DFT results

| Compound | Symmetry | Case | Theory | Remark | Result | lab value |
|---|---|---|---|---|---|---|
| CaHf4TiCo4PtSb6 | P3m1 | - | hybrid DFT (HSE06) | - | theoretical direct gap E_g^dir 1.05 eV | - |
| zinc-blende ZnS | F-43m | temperature: 300 | Boltzmann equation in PET-MAD, on a structure that the potential relaxed and DFT didn't | - | isotropic average of the lattice thermal conductivity κ_l at room temperature from MLP-based BTE calculations 43.85 W/m·K; lattice thermal conductivity (LTC) along the highest-LTC direction, MLFF-based BTE, 300 K 43.85 W/m·K; lattice contribution to the thermal conductivity at room temperature, minimized over direction (Boltzmann equation, ML interatomic potential) 43.85 W/m·K; ratio of maximum to minimum directional lattice thermal conductivity at room temperature from the Boltzmann transport equation with a machine learning interatomic potential 1.00; MLIP-BTE average κ_lat at room temperature with no isotope scattering 50.10 W/m·K; mode-averaged relative phonon linewidth ⟨Γ/ω⟩ (MLFF + BTE, 300 K) 1.84 % | thermal conductivity 0.27 W/(cm K) (cubic, 300 K) |
| Pd6Au2Zn | C2/m | - | DFT (r2SCAN) | - | elastic constant C11 234 GPa; elastic constant C12 154 GPa; elastic constant C13 128 GPa; elastic constant C22 206 GPa; elastic constant C23 156 GPa; elastic constant C33 231 GPa | - |
| BaLaAu2Sn2 | P-3m1 | - | DFT (PBEsol) | - | volume 27.6 Å³/atom | - |
| LiInW2O8 | C2/c | absolute temperature 300 K | DFT (r2SCAN) | - | median group velocity of heat-carrying phonons along the direction of highest thermal conductivity 1.9 km/s; median phonon scattering time for heat-carrying modes in the direction of best heat conduction 8.7 ps | - |
| C24H30Cl2N6Pd | P-1 | - | r2SCAN+rVV10 | - | effective electron mass at 5° to the a direction 26 m₀ | - |
| Ba2Bi2O7 | Imma | absolute temperature 300 K | DFT (r2SCAN) | - | lattice thermal conductivity along the a axis within a single 100 nm grain 2.1 W/m·K; phonon thermal conductivity in the b direction inside one 100 nm grain 2.2 W/m·K; c-axis lattice thermal conductivity of a single 100 nm grain 1.7 W/m·K | - |
| Ca2ZrTiSi2O10 | P-1 | La on Ca's site, in the growth that favours it most | r2SCAN with HSE06 band edges | further charges may be stable | formation energy at the VBM for charge state +1 -3.69 eV; formation energy at the VBM for charge state 0 0.14 eV | - |
| GaO glass (atomic ratio Ga:O = 40:60) | - | Cd atom occupying a Ga site (Cd_{Ga}) | hybrid DFT (HSE06) | this method missed its lab check; a learned potential made the glass | std. dev. over sites, vertical level vs. VBM, 0 → -1 0.24 eV; std. dev. over sites, vertical level vs. VBM, -1 → 0 0.20 eV | - |
| SrIrGa6 | P4/mmm | - | DFT (r2SCAN) | - | Drude plasma energy 5.2 eV; rms electron speed at E_F 0.80 ×10⁶ m/s; ħω_ln 12 meV; ħω̄_2 15 meV; λ⟨ω²⟩ 120 meV²; phonon energy at which the cumulative electron-phonon coupling λ(ω) reaches half its total 13 meV | - |
| Co10SnB3 | Fm-3m | - | DFT (r2SCAN) | - | theoretical density 8.59 g/cm³; decomposition energy ΔE_d (compound minus competing phases) 81 meV per atom; cohesive energy E_c 4.98 eV atom⁻¹; DOS at the Fermi level 0.96 per eV per atom | - |
| rutile HfO2 | - | (001)-plane biaxial strain: -2% | DFT (r2SCAN) | - | softest optical mode frequency at q = 0 (negative if unstable) 86.14 1/cm; direction-averaged lattice contribution to the thermal conductivity at room temperature 24.08 W/m·K; κ_lat ⊥ c at room temperature 21.27 W/m·K; lattice thermal conductivity κ_L along c at room temperature 29.69 W/m·K; directionally averaged lattice thermal conductivity at room temperature without isotope scattering 24.19 W/m·K | unstrained HfO2 (monoclinic, P21/c): thermal conductivity 1.67 W/(m K) (311 K); unstrained HfO2 (phase not stated): thermal conductivity 1.7 W/(m K) (298 K, typical insulator ceramic, specific gravity 9.0), thermal conductivity 1.14 W/(m K) (298 to 698 K) |